Calculated properties

With PET-MAD-S 1.6 (machine-learned potential), we obtain for Ge3Si (space group R3m, rhombohedral) a unit cell volume (hexagonal axes) of 265.5 Å³ and a number of formula units Z of 3.
Calculations on lithium tantalate (space group P2_1/c, monoclinic) with r²SCAN yield a unit cell volume (60 atoms) of 670.2 Å³.